Crystal, Symmetry, Functional, Remark, Result
beta-gallium(II) sulfide, -, HSE06+D3, -, cell volume V (Z = 4) 175.7 Å³; volume per atom 21.97 Å³
NaLi2Tl2Br5, Cm, PET-MAD-S 1.6 (machine-learned potential), -, unit cell volume (20 atoms) 579.5 Å³
Ta2AgF12, P-1, DFT (LDA), -, unit cell volume 196.8 Å³; number of formula units Z 1
calcium pyroniobate, Cmc2_1, SevenNet-l3i5 (machine-learned potential), -, unit-cell volume (44 atoms) 596.9 Å³
InAlSb2, I-42d, PBE+D3(BJ), -, volume of the conventional unit cell 512.6 Å³; number of atoms in the cell 16; volume per atom 32.04 Å³
ZrTiSe4, P-3m1, DFT (LDA), -, unit cell volume 131.1 Å³; number of formula units Z 1
TiVCrMn, P4mm, DFT (r2SCAN), -, unit cell volume 55.52 Å³; number of formula units Z 1
CsO2Cl, Cmcm, PET-OMat-S (machine-learned potential), -, volume of the conventional unit cell (16 atoms) 398.9 Å³
V4WCr, P4/mmm, MS1, -, unit cell volume 79.78 Å³; number of formula units Z 1
Li4OsN4, P4_2/nmc, DFT (PBE), -, volume of the conventional unit cell (18 atoms) 225.0 Å³
CaLa2MgAl2, P-3m1, DFT (PBE), -, unit-cell volume (6 atoms) 169.6 Å³
Co4TiAl3, Im-3m, DFT (LDA), doubtful, volume of the conventional unit cell (Z = 2) 179.5 Å³; volume per atom 11.22 Å³
yttrium fluorosulfide, Pnma, HISS, -, unit cell volume 245.7 Å³; number of formula units Z 4
TeCl4, C2/c, "PET-OMATPES (a learned potential that was trained on r2SCAN), at its own relaxed structure and not DFT's", -, unit cell volume 2533 Å³; number of formula units Z 16
Cu2InScO4, P-3m1, PBE+U+D3(BJ), -, unit cell volume 107.3 Å³; number of atoms in the cell 8
Cs2CaYI6, P-6m2, DFT (r2SCAN), -, cell volume 916.2 Å³; number of atoms in the cell 20
BaSrSbCl, R3m, DFT (r2SCAN), -, "conventional cell volume (hexagonal axes, 12 atoms) 451.2 Å³"
arsenic, P-3m1, r2SCAN+rVV10, -, cell volume V 50.34 Å³; number of atoms in the cell 2; volume per atom 25.17 Å³
CaPbGe2O6, P4/mmm, DFT (PBEsol), -, volume of the unit cell (10 atoms) 109.0 Å³
Li3BiO4, Pmn2_1, DFT (PBEsol), -, unit cell volume (Z = 2) 190.5 Å³
InAlGa2PSb3, Cm, hybrid DFT (HSE06), -, volume of the unit cell 449.1 Å³; number of formula units Z 2
Ag2Al, C2/c, EAM (force field), -, unit cell volume (Z = 4) 203.8 Å³
Ni4Rh3Cu, I4/mmm, DFT (r2SCAN), -, volume of the unit cell (16 atoms) 193.8 Å³; volume per atom 12.11 Å³
LaPd2Si, R-3m, DFT (LDA), -, "unit cell volume (hexagonal axes, 12 atoms) 229.9 Å³"
Ga2AlSbTe6, P2_1/c, r2SCAN+rVV10, -, conventional cell volume (Z = 4) 1310 Å³; volume per atom 32.76 Å³
Ca2Mg4PdPt3, Amm2, DFT (r2SCAN), -, unit cell volume 410.7 Å³; number of formula units Z 2
K2BrF, P4/mmm, DFT (LDA), -, unit-cell volume 106.2 Å³; number of formula units Z 1
Hf2PtH2, I4/mmm, DFT (PBEsol), -, unit cell volume (10 atoms) 123.1 Å³
Na4Ta3NbO12, Im-3m, vdW-DF2, -, unit cell volume 521.8 Å³; number of atoms in the cell 40; volume per atom 13.04 Å³
silver(III) oxide, Fdd2, vdW-DF2, -, volume of the unit cell 561.2 Å³; number of atoms in the cell 40
AgAsO3, P-1, r2SCAN+rVV10, -, unit-cell volume (30 atoms) 420.3 Å³; volume per atom 14.01 Å³
La3Au4Ge2, C2/m, DFT (r2SCAN), -, cell volume 433.4 Å³; number of atoms in the cell 18